Simulation summary

| Compound | Symmetry | Case | Method | Remark | Result |
|---|---|---|---|---|---|
| Ti4InN2S | P-6m2 | -2.4% (11-20) biaxial strain | r2SCAN+SOC | - | N(E) within ~0.2 eV of EF 0.503 states/eV per atom |
| cubic zirconium oxysulfide | - | S_O, in the growth environment that most promotes this defect | r2SCAN with HSE06 band edges | further charges may be stable | formation energy E_f of the defect with charge +1 for a Fermi level at the top of the valence band 0.74 eV; formation energy E_f of the defect with charge 0 for a Fermi level at the top of the valence band 1.59 eV; formation energy E_f of the defect with charge -1 for a Fermi level at the top of the valence band 5.18 eV |
| Al2CS | I-42d | (112) surface | r2SCAN | - | E_surf 1.6 J m⁻² |
| KTlPdBr6 | C2 | - | r2SCAN+rVV10 | - | n-type DOS effective mass 0.84 m₀; CB effective density of states at 300 K 1.9e+19 per cm³; energy distance from the lowest conduction band to the next 0.38 eV; mh* 6.3 m₀; hole DOS effective mass 10 m₀; hole effective density of states (Nv) at 300 K 8.3e+20 per cm³ |
| Rb2MgPu2Se6 | C2/m | - | r2SCAN+rVV10 shifted to the HSE06 gap | - | calculated absorption onset relative to the band gap 0.20 eV; threshold energy for direct absorption of 10 per micrometer 1.62 eV; α_dir(589 nm) 8.7 per μm; ideal solar cell efficiency η (thickness L = 0.5 μm, direct absorption) 27.4 % |
| NpPd2Au3 | Imm2 | - | r2SCAN | - | average partial charge on neptunium by Bader partitioning 1.70 e; average partial charge on palladium by Bader partitioning -0.25 e; average partial charge on gold by Bader partitioning -0.40 e |
| NaSrVS4 | P2_1/m | - | r2SCAN | - | hole mass along the b-axis 0.61 m₀; mh* at 9° from [101] 2.0 m₀; mh* at 4° from [10−1] 7.2 m₀ |
| V2Ni6Pd | C2/m | - | r2SCAN | - | V-3d N(EF) per eV per V atom 1.00; Ni-3d N(EF) per eV per Ni atom 0.69; Pd-4d N(EF) per eV per Pd atom 0.28 |
| NiPd5 | P4/mmm | - | r2SCAN | - | ρλ figure of merit along the worst transport axis 9.35 ×10⁻¹⁶ Ω m²; degree of transport spin polarisation 21 % |
| Cu3Te4 | C2/m | - | r2SCAN+rVV10 | - | hyperbolic spectral bandwidth Δ(ħω) 0.00 eV; average imaginary part of the interband relative permittivity (800–2500 nm) 32 |
| TiIrPdAl | I-4m2 | - | r2SCAN | - | elastic shear modulus 82.2 GPa; Young's modulus 219 GPa; Poisson's ratio 0.33; calculated density 10.7 g/cm³; bulk modulus of elasticity 212 GPa; universal anisotropy index A^U 0.88 |
| GaAl4As4Sb | Imm2 | - | LDA | - | electron effective mass 0.09 m₀ |
| Pd2Pt3Ga | C2/m | - | r2SCAN | - | imaginary part of the interband dielectric function at 0.5 eV 119; imaginary part of the interband dielectric function at 0.75 eV 66; imaginary part of the interband dielectric function at 1 eV 46; imaginary part of the interband dielectric function at 1.25 eV 37; imaginary part of the interband dielectric function at 1.5 eV 31; imaginary part of the interband dielectric function at 2 eV 21 |
| Pt2AuB | R3m | - | r2SCAN | - | ħω_p (intraband, unscreened) 5.21 eV; minimum unscreened plasma energy over polarizations 4.40 eV; energy of the lowest-lying plasmon 21.11 eV; LSPR quality factor −ε′/ε″ (λ = 633 nm) 0.11; absorptance averaged over the solar spectrum in the opaque limit 41 %; daylight transmittance of a 10 nm film 25 % |
| HfTaSi3C5 | Cm | - | SevenNet-l3i5 (machine-learned potential) | - | E_form -0.1 eV atom⁻¹ |
| LaMg9Zn2 | I4_1/amd | - | r2SCAN | - | minimum Mg–Zn interatomic distance 2.85 Å; minimum La–Mg interatomic distance 3.64 Å |
| La2AgSb4 | P-4m2 | - | r2SCAN+rVV10 | - | reflectivity for light of wavelength 450 nm 40 %; reflectivity for light of wavelength 550 nm 36 %; reflectivity for light of wavelength 633 nm 40 %; reflectivity for light of wavelength 650 nm 42 % |
| MgPd9Te2 | P4/mmm | - | r2SCAN | - | 4d-projected electron count per Pd site in the occupied bands 9.4; occupied Pd 4d band center relative to the Fermi level -2.71 eV; 5s-projected electron count per Te site in the occupied bands 1.8; occupied Te 5s band center relative to the Fermi level -12.41 eV; 5p-projected electron count per Te site in the occupied bands 3.8; occupied Te 5p band center relative to the Fermi level -5.47 eV |
| Ba2ZnSi2O7 | C2/c | Zn vacancy, in the growth that favours it most | r2SCAN with HSE06 band edges | - | formation energy E_f of the defect with charge +2 for a Fermi level at the top of the valence band 2.55 eV; formation energy E_f of the defect with charge +1 for a Fermi level at the top of the valence band 3.56 eV; formation energy E_f of the defect with charge -1 for a Fermi level at the top of the valence band 5.79 eV; formation energy E_f of the defect with charge -2 for a Fermi level at the top of the valence band 8.13 eV |
| Pd9Te4 | P2_1/c | - | r2SCAN | - | E_form -0.3 eV atom⁻¹ |
| SrTiSi3O9 | P-6c2 | temp. 600 K | r2SCAN | - | ω at 50% κph accumulation 96 1/cm; ω at 90% κph accumulation 429 1/cm |
| Sr5Te4S | I4/mmm | - | r2SCAN+rVV10 shifted to the HSE06 gap | - | calculated absorption onset relative to the band gap 0.64 eV; threshold energy for direct absorption of 10 per micrometer 3.38 eV; α_dir(589 nm) 0.00 per μm; ideal solar cell efficiency η (thickness L = 0.5 μm, direct absorption) 3.3 % |
| Cu2IrMg | P4/mmm | - | PET-OMAD-S (machine-learned potential) | without LO-TO splitting | highest phonon wavenumber at q = 0 (without LO–TO splitting) 336 1/cm |
| YGeF7 | Pmmn | - | r2SCAN+rVV10 | - | calculated density 4.64 g/cm³; cohesive energy (E_coh) 5.05 eV atom⁻¹ |
| barium hexafluorostannate | R-3 | Sn_Ba, in the growth environment that most promotes this defect | r2SCAN with HSE06 band edges | further charges may be stable | midgap formation energy 0.33 eV |
| Y2Zn2Ga | Cmmm | - | r2SCAN | - | V/N 21 Å3/atom |
| Sm2Co15Ga2 | R-3m | - | r2SCAN | - | bulk modulus K 157 GPa |
| CaCuSb | P6_3/mmc | Cu_Ca | r2SCAN with HSE06 band edges | - | (0/−1) charge transition level above the VBM 0.01 eV; (0/−1) charge transition level below the CBM 0.29 eV |
| K3Zn2Cl2F5 | I4/mmm | - | r2SCAN | - | abs(CQ) for Cl 17.3 MHz; highest-frequency Cl NQR line 8.66 MHz |
| Ba2CuPaS5 | Cmc2_1 | - | r2SCAN+rVV10 | - | n-type DOS effective mass 17 m₀; CB effective density of states at 300 K 1.8e+21 per cm³; energy distance from the lowest conduction band to the next 0.00 eV; mh* 1.4 m₀; hole DOS effective mass 2.4 m₀; hole effective density of states (Nv) at 300 K 9.4e+19 per cm³ |
| Ba3Mg3Pd3ZnCd2 | Cm | - | r2SCAN+SOC | - | calculated band gap 0.0 eV |
| ScHf2Zn6 | P6/mmm | - | r2SCAN | - | Sc-site Vzz -2.84 ×10²¹ V/m²; (Vxx − Vyy)/Vzz at the Sc site 0.00; abs(CQ) for Sc 15.1 MHz; highest-frequency Sc NQR line 3.24 MHz; Hf-site Vzz -28.9 ×10²¹ V/m²; (Vxx − Vyy)/Vzz at the Hf site 0.00 |